Calculated properties

Fe<sub>3</sub>B<sub>4</sub>(010) (#71), 4.4 Å film by HSE → density of states N(E) averaged over approximately E<sub>F</sub> ± 0.2 eV 0.154 states/eV per atom, electron spin polarization in an energy window around E<sub>F</sub> 34.53 %, largest on-site spin moment 2.584 Bohr magnetons
Ru2NdGe2 (I4/mmm), 99Ru Mössbauer spectrum by r²SCAN → Ru Mössbauer shift δ (w.r.t. Ru metal) -0.46 mm/s, Mössbauer quadrupole coupling of ruthenium 0.33 mm/s, zz component of the Ru electric-field-gradient tensor in its principal axis system 4.28 ×10²¹ V/m², quadrupole asymmetry parameter for ruthenium 0.00
Ga<sub>2</sub>Y<sub>3</sub>Ca (#26) by r²SCAN → C<sub>44</sub> 36.0 GPa, C<sub>55</sub> 44.2 GPa, C<sub>66</sub> 29.4 GPa
NiCoY<sub>2</sub>Si<sub>4</sub> (#38) by r²SCAN → DOS(E<sub>F</sub>) 0.39 per eV per atom
Cu<sub>2</sub>Rh<sub>3</sub>Y (#191) by r²SCAN → modulus of rigidity 67.1 GPa, Young's modulus E 178 GPa, negative ratio of transverse to axial strain 0.32, density 9.18 g/cm^3, bulk modulus 167 GPa, universal anisotropy 0.06
Ga<sub>2</sub>CrTi<sub>5</sub> (#115) by r²SCAN → average Bader volume of Ti 13.1 Å^3, average Bader volume of Cr 16.9 Å^3, average Bader volume of Ga 22.1 Å^3
Bi<sub>3</sub>SbO<sub>7</sub> (#2), W incorporated on the Sb sublattice, site 1a at 0 0 0 by r²SCAN with HSE06 band edges → free-to-bound emission linewidth at 300 K (hole capture in charge state 0) 0.57 eV
Sc<sub>3</sub>SbN<sub>2</sub> (#194) by r²SCAN → ratio of absorption cross-section to particle volume for a small sphere suspended in water at wavelengths of 400 to 700 nm 29 μm²/μm³, ratio of absorption cross-section to particle volume for a small sphere suspended in water at wavelengths of 700 to 1350 nm 5.0 μm²/μm³
hexagonal BaAl2O4 (P63), Mg on Al's site, site 2b at 1/3 2/3 0.8, in the growth that favours it most by r²SCAN with HSE06 band edges → E<sub>form</sub> (E<sub>F</sub> at midgap) 0.49 eV
Al<sub>2</sub>MgSe<sub>4</sub> (#166), Al vacancy by r²SCAN+rVV10 with HSE06 band edges (remark: further charges may be stable) → (+1/−1) CTL above the VBM 0.68 eV, (+1/−1) CTL below the CBM 1.40 eV, (−1/−2) CTL above the VBM 1.01 eV, (−1/−2) CTL below the CBM 1.07 eV, (−2/−3) CTL above the VBM 1.27 eV, (−2/−3) CTL below the CBM 0.81 eV
Sb(0001) on an orthorhombic perovskite-type CaTiO<sub>3</sub>(001) substrate by r²SCAN+rVV10 with HSE06 band edges → barrier height Φ<sub>Bn</sub> 0.822 eV
InAu<sub>2</sub>Lu<sub>2</sub> (#127) by r²SCAN → Fermi-level DOS projected onto Lu 5d orbitals (per eV per Lu atom) 0.67, Fermi-level DOS projected onto Lu 4f orbitals (per eV per Lu atom) 0.002, Fermi-level DOS projected onto Au 5d orbitals (per eV per Au atom) 0.061, Fermi-level DOS projected onto In 5s orbitals (per eV per In atom) 0.035, Fermi-level DOS projected onto In 5p orbitals (per eV per In atom) 0.37